DFT results

Al4Ir2Mn(0001) slab [R-3m], thickness t = 20.1 Å by HSE06 hybrid DFT -> electronic DOS in a window of about ±0.2 eV centered on the Fermi energy 0.268 states/eV per atom, spin polarization ratio near the Fermi energy -39.52 %, maximum atom-resolved spin moment 3.948 μB
Ir3WTi4 [I4/mmm] by BLYP -> electronic DOS in a window of about ±0.2 eV centered on the Fermi energy 0.610 states/eV per atom
MgPd2Cu [Fm-3m] by optB88-vdW -> electronic DOS in a window of about ±0.2 eV centered on the Fermi energy 0.180 states/eV per atom, average electron speed at the Fermi level 9.607 10⁵ m/s
ZnAuSc2Si2 [P-6m2], fixed La2AuZnSi2 cell by AM05+U+SOC -> electronic DOS in a window of about ±0.2 eV centered on the Fermi energy 0.720 states/eV per atom